Computed values

## monoclinic S8SeTa3 (P21/m)
vdW-DF-cx results
unit cell volume (Z = 2): 434.4 Å³

## monoclinic SSe3Zn4 (Pm)
PET-MAD-S 1.6 (machine-learned potential) results
unit cell volume: 175.7 Å³
number of formula units Z: 1

## MgCd3S4 (P3m1)
PET-OMAD-S+D3(BJ) (machine-learned potential) results
unit cell volume: 188.0 Å³
number of atoms in the cell: 8

## tetragonal BaBiFPt (P4/nmm)
r2SCAN results
unit cell volume: 193.9 Å³
number of formula units Z: 2
volume per atom: 24.24 Å³

## rhombohedral CoCu2Pt2 (R3m)
r2SCAN results
unit cell volume (hexagonal axes): 198.8 Å³
number of formula units Z: 3

## Fe3Si (Fm-3m)
r2SCAN+D4 results
unit cell volume: 176.0 Å³
number of atoms in the cell: 16

## Cd7P2O4S6F4 (P-4)
r2SCAN+rVV10 results
unit cell volume (23 atoms): 453.3 Å³

## monoclinic Pb6SSe2Te3 (C2/m)
PBEsol results
unit cell volume (Z = 2): 728.1 Å³
volume per atom: 30.34 Å³

## cinnabar HgTe
LDA results
unit cell volume: 172.8 Å³
number of atoms in the cell: 6
volume per atom: 28.81 Å³

## RuNi (P3m1)
PBEsol results
unit cell volume: 96.48 Å³
number of atoms in the cell: 8

## tetragonal NbO8Rb3 (I-42m)
PBEsol results
unit cell volume (Z = 2): 396.2 Å³

## orthorhombic CaO3Ta (Imma)
HSEsol results
unit cell volume: 240.8 Å³
number of atoms in the cell: 20